Formula; Space group; Method; Formation energy per atom [eV/atom]
WRuSi; Pnma; r2SCAN; -0.30
tetragonal lanthanum protactinium oxide (LaPaO₄); P4/mmm; HSE06; -3.82